Computed values

Crystal	Symmetry	Functional	Result
Ba2Sb3	#69	PBE	cell volume (Z = 8) 1478 Å³
Eu2Zn2S3F2	I-4m2	PBE	cell volume V 346.5 Å³; number of atoms in the cell 18
Hf4PtPd	#123	TM	unit cell volume 113.3 Å³; number of formula units Z 1
Hg2Mg3S2Te3	#160	PET-OMat-S (machine-learned potential)	unit cell volume (hexagonal axes) 927.9 Å³; number of formula units Z 3; volume per atom 30.93 Å³